K2DyTmTe4 (P2/m) by r²SCAN+rVV10 shifted to the HSE06 gap (remark: 4f levels left out) => calculated energy difference ΔE (absorption onset minus band gap) 1.00 eV, direct-transition absorption onset at α = 10 × 10⁴ cm⁻¹ 2.99 eV, direct absorption coefficient at 589 nm 0.020 per μm, limiting efficiency of a 0.5-micrometre-thick solar cell based on the direct absorption spectrum 4.4 %
K2VBr4F2 (I4/mmm) by r²SCAN+U+rVV10 shifted to the HSE06 gap => calculated energy difference ΔE (absorption onset minus band gap) 0.53 eV, direct-transition absorption onset at α = 10 × 10⁴ cm⁻¹ 4.19 eV, direct absorption coefficient at 589 nm 0.00 per μm, limiting efficiency of a 0.5-micrometre-thick solar cell based on the direct absorption spectrum 3.8 %
Na2Ba2BiSb (P-6m2) by r²SCAN shifted to the HSE06 gap + SOC => calculated energy difference ΔE (absorption onset minus band gap) 0.61 eV, direct-transition absorption onset at α = 10 × 10⁴ cm⁻¹ 1.52 eV, direct absorption coefficient at 589 nm 24 per μm, limiting efficiency of a 0.5-micrometre-thick solar cell based on the direct absorption spectrum 6.3 %
CaMn3O(PO4)3 (P21/m) by r²SCAN+U shifted to the HSE06 gap => calculated energy difference ΔE (absorption onset minus band gap) 0.25 eV, direct absorption coefficient at 589 nm 0.00 per μm, limiting efficiency of a 0.5-micrometre-thick solar cell based on the direct absorption spectrum 11.0 %
Ag2GaBSe4 (I-4) by r²SCAN shifted to the HSE06 gap => calculated energy difference ΔE (absorption onset minus band gap) 0.16 eV, direct-transition absorption onset at α = 10 × 10⁴ cm⁻¹ 3.02 eV, direct absorption coefficient at 589 nm 1.0 per μm, limiting efficiency of a 0.5-micrometre-thick solar cell based on the direct absorption spectrum 19.6 %
ScAsSe (Pnma) by r²SCAN shifted to the HSE06 gap => calculated energy difference ΔE (absorption onset minus band gap) 0.69 eV, direct-transition absorption onset at α = 10 × 10⁴ cm⁻¹ 1.36 eV, direct absorption coefficient at 589 nm 30 per μm, limiting efficiency of a 0.5-micrometre-thick solar cell based on the direct absorption spectrum 6.6 %
CdSe (P42/mnm) by r²SCAN+rVV10 shifted to the HSE06 gap => calculated energy difference ΔE (absorption onset minus band gap) 0.03 eV, direct-transition absorption onset at α = 10 × 10⁴ cm⁻¹ 3.04 eV, direct absorption coefficient at 589 nm 5.0 per μm, limiting efficiency of a 0.5-micrometre-thick solar cell based on the direct absorption spectrum 27.8 %
K3TlNp2Se6 (C2/m) by r²SCAN+rVV10 shifted to the HSE06 gap => calculated energy difference ΔE (absorption onset minus band gap) 0.21 eV, direct-transition absorption onset at α = 10 × 10⁴ cm⁻¹ 2.61 eV, direct absorption coefficient at 589 nm 4.3 per μm, limiting efficiency of a 0.5-micrometre-thick solar cell based on the direct absorption spectrum 26.7 %
MgZnTe2 (P-4m2) by r²SCAN+rVV10 shifted to the HSE06 gap => calculated energy difference ΔE (absorption onset minus band gap) 0.04 eV, direct-transition absorption onset at α = 10 × 10⁴ cm⁻¹ 3.47 eV, direct absorption coefficient at 589 nm 0.00 per μm, limiting efficiency of a 0.5-micrometre-thick solar cell based on the direct absorption spectrum 10.4 %
Rb3AgNp2S6 (C2/m) by r²SCAN+rVV10 shifted to the HSE06 gap => calculated energy difference ΔE (absorption onset minus band gap) 0.01 eV, direct-transition absorption onset at α = 10 × 10⁴ cm⁻¹ 2.53 eV, direct absorption coefficient at 589 nm 0.00 per μm, limiting efficiency of a 0.5-micrometre-thick solar cell based on the direct absorption spectrum 19.6 %
KOsBr6 (R-3m) by r²SCAN+rVV10 shifted to the HSE06 gap => calculated energy difference ΔE (absorption onset minus band gap) 0.26 eV, direct-transition absorption onset at α = 10 × 10⁴ cm⁻¹ 1.79 eV, direct absorption coefficient at 589 nm 30 per μm, limiting efficiency of a 0.5-micrometre-thick solar cell based on the direct absorption spectrum 25.1 %
SrCuInP2 (C2/m) by r²SCAN shifted to the HSE06 gap => calculated energy difference ΔE (absorption onset minus band gap) 0.33 eV, direct-transition absorption onset at α = 10 × 10⁴ cm⁻¹ 2.46 eV, direct absorption coefficient at 589 nm 8.0 per μm, limiting efficiency of a 0.5-micrometre-thick solar cell based on the direct absorption spectrum 21.7 %
HgAuSe (C2/m) by r²SCAN+rVV10 shifted to the HSE06 gap => calculated energy difference ΔE (absorption onset minus band gap) 0.11 eV, direct-transition absorption onset at α = 10 × 10⁴ cm⁻¹ 2.13 eV, direct absorption coefficient at 589 nm 9.4 per μm, limiting efficiency of a 0.5-micrometre-thick solar cell based on the direct absorption spectrum 22.4 %
K2PdBi2 (Cmcm) by r²SCAN+rVV10 shifted to the HSE06 gap => calculated energy difference ΔE (absorption onset minus band gap) 0.23 eV, direct-transition absorption onset at α = 10 × 10⁴ cm⁻¹ 0.98 eV, direct absorption coefficient at 589 nm 54 per μm, limiting efficiency of a 0.5-micrometre-thick solar cell based on the direct absorption spectrum 19.0 %
PtSnS4 (P2/m) by r²SCAN+rVV10 shifted to the HSE06 gap => calculated energy difference ΔE (absorption onset minus band gap) 0.43 eV, direct-transition absorption onset at α = 10 × 10⁴ cm⁻¹ 2.42 eV, direct absorption coefficient at 589 nm 0.00 per μm, limiting efficiency of a 0.5-micrometre-thick solar cell based on the direct absorption spectrum 13.9 %
β-Li3N (P63/mmc) by r²SCAN shifted to the HSE06 gap => calculated energy difference ΔE (absorption onset minus band gap) 1.06 eV, direct-transition absorption onset at α = 10 × 10⁴ cm⁻¹ 3.67 eV, direct absorption coefficient at 589 nm 0.00 per μm, limiting efficiency of a 0.5-micrometre-thick solar cell based on the direct absorption spectrum 1.3 %
Ba2GeSe2S2 (P21/m) by r²SCAN+rVV10 shifted to the HSE06 gap => calculated energy difference ΔE (absorption onset minus band gap) 0.09 eV, direct absorption coefficient at 589 nm 0.00 per μm, limiting efficiency of a 0.5-micrometre-thick solar cell based on the direct absorption spectrum 7.8 %
Tl3La2US6 (C2/m) by r²SCAN+rVV10 shifted to the HSE06 gap => calculated energy difference ΔE (absorption onset minus band gap) 0.07 eV, direct-transition absorption onset at α = 10 × 10⁴ cm⁻¹ 1.62 eV, direct absorption coefficient at 589 nm 12 per μm, limiting efficiency of a 0.5-micrometre-thick solar cell based on the direct absorption spectrum 29.4 %
Ba2GeTe3 (C2/c) by r²SCAN+rVV10 shifted to the HSE06 gap => calculated energy difference ΔE (absorption onset minus band gap) 0.41 eV, direct-transition absorption onset at α = 10 × 10⁴ cm⁻¹ 2.86 eV, direct absorption coefficient at 589 nm 0.00 per μm, limiting efficiency of a 0.5-micrometre-thick solar cell based on the direct absorption spectrum 8.4 %
AuPS4 (P-1) by r²SCAN+rVV10 shifted to the HSE06 gap => calculated energy difference ΔE (absorption onset minus band gap) 0.50 eV, direct-transition absorption onset at α = 10 × 10⁴ cm⁻¹ 2.92 eV, direct absorption coefficient at 589 nm 0.00 per μm, limiting efficiency of a 0.5-micrometre-thick solar cell based on the direct absorption spectrum 11.3 %
Ac3PtO6 (P2/m) by r²SCAN shifted to the HSE06 gap => calculated energy difference ΔE (absorption onset minus band gap) 0.08 eV, direct-transition absorption onset at α = 10 × 10⁴ cm⁻¹ 1.94 eV, direct absorption coefficient at 589 nm 1.9 per μm, limiting efficiency of a 0.5-micrometre-thick solar cell based on the direct absorption spectrum 23.4 %
Y4Ni3MnO12 (P-1) by r²SCAN+U shifted to the HSE06 gap => calculated energy difference ΔE (absorption onset minus band gap) 0.07 eV, direct-transition absorption onset at α = 10 × 10⁴ cm⁻¹ 1.68 eV, direct absorption coefficient at 589 nm 32 per μm, limiting efficiency of a 0.5-micrometre-thick solar cell based on the direct absorption spectrum 29.6 %
CaBiCuS3 (P21/m) by r²SCAN shifted to the HSE06 gap => calculated energy difference ΔE (absorption onset minus band gap) 0.42 eV, direct-transition absorption onset at α = 10 × 10⁴ cm⁻¹ 3.09 eV, direct absorption coefficient at 589 nm 0.19 per μm, limiting efficiency of a 0.5-micrometre-thick solar cell based on the direct absorption spectrum 12.2 %
PbY6O12 (P-1) by r²SCAN shifted to the HSE06 gap => calculated energy difference ΔE (absorption onset minus band gap) 0.18 eV, direct-transition absorption onset at α = 10 × 10⁴ cm⁻¹ 2.15 eV, direct absorption coefficient at 589 nm 6.0 per μm, limiting efficiency of a 0.5-micrometre-thick solar cell based on the direct absorption spectrum 22.6 %
Rb2KAg3Bi2 (R-3m) by r²SCAN shifted to the HSE06 gap + SOC => calculated energy difference ΔE (absorption onset minus band gap) 0.23 eV, direct-transition absorption onset at α = 10 × 10⁴ cm⁻¹ 1.97 eV, direct absorption coefficient at 589 nm 20 per μm, limiting efficiency of a 0.5-micrometre-thick solar cell based on the direct absorption spectrum 25.3 %
SrCoNpO5 (C2/c) by r²SCAN+U shifted to the HSE06 gap => calculated energy difference ΔE (absorption onset minus band gap) 0.79 eV, direct-transition absorption onset at α = 10 × 10⁴ cm⁻¹ 3.62 eV, direct absorption coefficient at 589 nm 0.00 per μm, limiting efficiency of a 0.5-micrometre-thick solar cell based on the direct absorption spectrum 1.7 %
Sr3PdAs2 (Pnma) by r²SCAN+rVV10 shifted to the HSE06 gap => calculated energy difference ΔE (absorption onset minus band gap) 0.03 eV, direct-transition absorption onset at α = 10 × 10⁴ cm⁻¹ 1.85 eV, direct absorption coefficient at 589 nm 18 per μm, limiting efficiency of a 0.5-micrometre-thick solar cell based on the direct absorption spectrum 16.9 %
Ba4RhAsBr2 (P2/m) by r²SCAN+rVV10 shifted to the HSE06 gap => calculated energy difference ΔE (absorption onset minus band gap) 0.37 eV, direct-transition absorption onset at α = 10 × 10⁴ cm⁻¹ 1.94 eV, direct absorption coefficient at 589 nm 17 per μm, limiting efficiency of a 0.5-micrometre-thick solar cell based on the direct absorption spectrum 22.0 %
K2Sc2ZrTe6 (C2/m) by r²SCAN shifted to the HSE06 gap + SOC => calculated energy difference ΔE (absorption onset minus band gap) 0.50 eV, direct-transition absorption onset at α = 10 × 10⁴ cm⁻¹ 1.80 eV, direct absorption coefficient at 589 nm 24 per μm, limiting efficiency of a 0.5-micrometre-thick solar cell based on the direct absorption spectrum 14.7 %
FrIBr2 (R-3m) by r²SCAN+rVV10 shifted to the HSE06 gap => calculated energy difference ΔE (absorption onset minus band gap) 0.37 eV, direct-transition absorption onset at α = 10 × 10⁴ cm⁻¹ 4.28 eV, direct absorption coefficient at 589 nm 0.00 per μm, limiting efficiency of a 0.5-micrometre-thick solar cell based on the direct absorption spectrum 2.6 %
CaSnS3 (Pnma) by r²SCAN shifted to the HSE06 gap => calculated energy difference ΔE (absorption onset minus band gap) 0.48 eV, direct-transition absorption onset at α = 10 × 10⁴ cm⁻¹ 2.77 eV, direct absorption coefficient at 589 nm 1.1 per μm, limiting efficiency of a 0.5-micrometre-thick solar cell based on the direct absorption spectrum 15.4 %
Tl3Y3NpSe8 (R-3m) by r²SCAN+rVV10 shifted to the HSE06 gap => calculated energy difference ΔE (absorption onset minus band gap) 0.87 eV, direct-transition absorption onset at α = 10 × 10⁴ cm⁻¹ 3.13 eV, direct absorption coefficient at 589 nm 0.65 per μm, limiting efficiency of a 0.5-micrometre-thick solar cell based on the direct absorption spectrum 13.1 %